| compound | method | remark | result |
|---|---|---|---|
| P4_2/mnm MgH2(100) on Fd-3m Si(110), coincidence cell 2 | r²SCAN+rVV10 | - | W_sep 1.69 J/m2; shortest nearest-neighbour distance across the interface 1.53 angstrom; interface dipole potential step ΔV -1.18 eV |
| P-4m2 InGaSb2(112) [zincblende (110)] on Ia-3 Y2O3(110) | r²SCAN+rVV10 | - | W_sep 0.532 J/m2; shortest nearest-neighbour distance across the interface 1.87 angstrom; interface dipole potential step ΔV 1.41 eV |
| Fm-3m PbS(100) on Pm-3m UO3(100) | r²SCAN+rVV10 | - | W_sep 0.352 J/m2; shortest nearest-neighbour distance across the interface 2.79 angstrom; interface dipole potential step ΔV -0.973 eV |
| P4_2/mnm MgF2(100) on R-3m RbErS2(10-14) | r²SCAN+rVV10 | - | W_sep 0.658 J/m2; shortest nearest-neighbour distance across the interface 2.27 angstrom; interface dipole potential step ΔV 1.57 eV |
| Fm-3m Al(111) on P-3m1 Ge2As2Te5(0001) | r²SCAN+rVV10 | this method failed a lab check: work of separation | W_sep 0.634 J/m2 |
| P-6m2 NbN(10-10) on P4_2/mnm GeO2(100) | r²SCAN+rVV10 | this method failed a lab check: work of separation | W_sep 1.15 J/m2 |
| P4/mmm Ba2Nb5O9(001) on Fm-3m NaBr(100) | r²SCAN+rVV10 | this method failed a lab check: work of separation | W_sep 0.996 J/m2 |
| P63mc CdSe(11-20) on Pm-3m Ca3BiN(110) | r²SCAN+rVV10 | - | W_sep 0.91 J/m2; shortest nearest-neighbour distance across the interface 2.20 angstrom |
| P6_3/mmc SrCuAs(0001) on C2/m In2Si2O7(010) | r²SCAN+rVV10 | - | W_sep 2.39 J/m2; shortest nearest-neighbour distance across the interface 2.27 angstrom; interface dipole potential step ΔV -2.84 eV |
| Pm-3m RuAl(110) on P4_2/mnm RuO2(110) | r²SCAN+rVV10 | - | W_sep 3.09 J/m2; shortest nearest-neighbour distance across the interface 1.76 angstrom; work function of RuAl minus that of RuO2 -0.636 eV |
| Pnma SnS(100) on Pmc21 ScAlN2(100) [wurtzite (11-20)] | r²SCAN+rVV10 | - | W_sep 1.23 J/m2; shortest nearest-neighbour distance across the interface 2.21 angstrom; interface dipole potential step ΔV 1.95 eV |
| P4/nmm TaMoN(001) on I-42d ZnGeP2(110) | r²SCAN+rVV10 | this method failed a lab check: work of separation | W_sep 1.32 J/m2 |
| P6_3/mmc WSe2(0001) on I4/mmm Sm2O2Te(101) | r²SCAN+rVV10 | - | W_sep 0.46 J/m2; shortest nearest-neighbour distance across the interface 3.13 angstrom; interface dipole potential step ΔV 1.13 eV |
| P3121 Te(10-10) on R-3m BaGeF6(01-12) | r²SCAN+rVV10 | - | W_sep 0.22 J/m2; shortest nearest-neighbour distance across the interface 2.88 angstrom; interface dipole potential step ΔV -0.03 eV |
| P21/c Pd7Se2(100) on Fm-3m Li2O(111) | r²SCAN+rVV10 | this method failed a lab check: work of separation | W_sep 0.83 J/m2 |
| Al(111) on TaSi2(0001) (C40 structure) | r²SCAN+rVV10 | - | W_sep 3.10 J/m2; effective work of adhesion min(W_sep, 2γ_metal) 2.06 J/m2; Young contact angle θ_Y 0 degrees; interface spacing 2.20 angstrom |